Calculated properties

Formula  Space group  Functional  Result
Y3Pd7P4  C2/m  DFT (r2SCAN)  worst-axis resistivity scaling figure of merit ρ0 × λ 37.1 ×10⁻¹⁶ Ω m²
Sc6Ga2Sn  Immm  DFT (r2SCAN)  worst-axis resistivity scaling figure of merit ρ0 × λ 40.4 ×10⁻¹⁶ Ω m²; spin polarization P of the electric current 5 %